Computed values

Crystal & Symmetry & System & Method & Result \\
\hline
tetragonal NaBiCu$_{2}$F$_{8}$ & I422 & for T = 300 K & r2SCAN meta-GGA & third- to second-order force ratio F$_{3}$/F$_{2}$ in percent at classical thermal displacements 22; Γ$_{4ph}$ as a percentage of Γ$_{total}$ for heat-carrying phonons 19; coherences' conductivity κ$_{C}$ as a percentage of total lattice thermal conductivity 30 \\
SrMgSi & Pnma & Sr vacancy & HSE06 hybrid DFT & transition level ε(-/0) measured from the VBM 0.00 eV; transition level ε(-/0) measured down from the CBM 0.35 eV; transition level ε(2-/-) measured from the VBM 0.03 eV; transition level ε(2-/-) measured down from the CBM 0.32 eV \\